Simulation summary

[r²SCAN] Mg2ZnSeS2 (Cmc21): largest Pockels coefficient = 0.38 pm/V, largest n3r = 3.56 pm/V, largest n3r over the permittivity along the field = 0.50 pm/V